DFT results

## Ta2Te3S (P-1)
HSE06 results
calculated SOC-corrected band gap: 0.00 eV

## amorphous (Ta2O5)0.319(ZrO2)0.519(La2O3)0.163
r2SCAN+rVV10 results
remark: a learned potential made the glass; this method failed its lab check; its conductivities tend to be low
kAF (T = 100 K): 0.408 W/mK
kAF (T = 150 K): 0.559 W/mK
kAF (T = 200 K): 0.669 W/mK
kAF (T = 250 K): 0.747 W/mK
kAF (T = 400 K): 0.873 W/mK
kAF (T = 500 K): 0.913 W/mK

## L21 Co2TiAl
HSE06 results
remark: in its own antiferromagnetic order
net spin moment: 0.00 μB/atom
expt.: saturation moment per atom 0.185 μB (L2_1 Heusler)

## La3Pd4P4 (Immm)
r²SCAN results
La 5d orbital occupancy per atom: 2.1
mean energy of the filled lanthanum 5d states measured from the Fermi level: -2.82 eV
La 4f orbital occupancy per atom: 0.2
mean energy of the filled lanthanum 4f states measured from the Fermi level: -2.25 eV
Pd 4d orbital occupancy per atom: 9.2
mean energy of the filled palladium 4d states measured from the Fermi level: -3.58 eV

## Ag3AsO4 (R3c), holes
HSE06 + SOC results
Seebeck coefficient at 600 K and a carrier concentration of 1e+18 cm⁻³: 768 μV/K
Seebeck coefficient at 600 K and a carrier concentration of 1e+19 cm⁻³: 570 μV/K
Seebeck coefficient at 600 K and a carrier concentration of 1e+20 cm⁻³: 372 μV/K
Seebeck coefficient at 600 K and a carrier concentration of 1e+21 cm⁻³: 178 μV/K

## CaRuO4 (I41/amd)
vdW-DF-cx results
maximum local spin moment: 0.931 μ_B

## Hf3Zr6N (Cmc21)
r²SCAN results
shortest Hf–N distance: 2.21 Å
shortest Zr–N distance: 2.25 Å
shortest Hf–Zr distance: 3.14 Å
Zr–Zr nearest-neighbor distance: 3.15 Å

## CdFe(SO4)2 (C2/m)
HSE06 results
magnitude of the largest Fe magnetic moment within atomic spheres: 3.46 μ_B

## amorphous Nb39Hf33Zr28 oxide
r2SCAN+rVV10 results
remark: a learned potential made the glass
clamped-ion relative permittivity: 4.72
static dielectric constant (electronic + ionic): 21.5

## Sr2FeAs2O6 (C2/m)
r2SCAN+U results
Vzz(Sr): 5.36 ×10²¹ V/m²
Sr quadrupolar asymmetry parameter ηQ: 0.45
Sr NQCC (absolute value): 39.5 MHz
highest NQR transition frequency for Sr: 6.47 MHz
Vzz(Fe): 12.3 ×10²¹ V/m²
Fe quadrupolar asymmetry parameter ηQ: 0.33

## In2AlP2As (Cm), at 0.5 GPa
SevenNet-0+D3(BJ) (machine-learned potential) results
volume: 24.3 A^3/atom

## CaMn2P2 (P-3m1)
r²SCAN results
E_form: -0.99 eV/atom

## film of rhombohedral InF3 (01-12) on cubic ZnSe (110)
r2SCAN+rVV10 results
work of separation (WoS): 0.615 J/m²
shortest interatomic distance across the interface: 1.96 Å
interfacial dipole: -0.0731 eV

## NpCoGe (P-1)
r²SCAN results
shortest Co–Ge distance: 2.46 Å
shortest Np–Co distance: 2.88 Å

## CaYSc2Se4 (P2/m)
r²SCAN results
mean density of states in a window of roughly ±0.4 eV centred on EF: 0.511 states/eV per atom

## La3FeGaS7 (P63)
r2SCAN shifted to the HSE06 gap results
photon energy at which the direct absorption coefficient reaches 1 μm⁻¹: 3.61 eV
calculated absorption edge offset above Eg: 0.98 eV
photon energy at which the direct absorption coefficient reaches 10 μm⁻¹: 3.82 eV
α_dir(589 nm): 0.00 per μm
ideal solar cell efficiency for a 0.5 μm thick absorber with direct absorption only: 1.5 %

## Au3Li (P4/mmm)
HSE06 results
E_form: -0.25 eV/atom

## YNiP2 (P4/nmm)
r²SCAN results
mean interband ε″ (800–2500 nm): 46

## RhCuGa2 (001) surface (Cmme), a half layer of Cu termination above Ga
r²SCAN results
vertical relaxation of surface copper (negative towards the centre of the slab): -0.22 Å

## cubic RbClO4
HSE06 results
calculated electronic band gap: 7.23 eV

## Mo2Ta2C3 (C2/m)
PET-OMat-S (machine-learned potential) results
lowest zone-center optical phonon frequency (negative if imaginary): 125.9 cm^-1

## HgBeS2 (Pna21)
r²SCAN results
F_vib(50 K): 48 meV atom⁻¹
F_vib(100 K): 44 meV atom⁻¹
F_vib(200 K): 27 meV atom⁻¹
F_vib(298 K): 2 meV atom⁻¹
F_vib(600 K): -115 meV atom⁻¹
F_vib(1000 K): -327 meV atom⁻¹

## ThGa2 (P6/mmm)
r²SCAN results
Vzz(Th): 9.49 ×10²¹ V/m²
Th quadrupolar asymmetry parameter ηQ: 0.00
Th NQCC (absolute value): 714 MHz
highest NQR transition frequency for Th: 214 MHz
Vzz(Ga): -2.26 ×10²¹ V/m²
Ga quadrupolar asymmetry parameter ηQ: 0.00

## film of orthorhombic Ag2O3 (010) on zinc-blende BN (110)
r2SCAN+rVV10 results
work of separation (WoS): 2.33 J/m²
shortest interatomic distance across the interface: 1.42 Å
interfacial dipole: -0.29 eV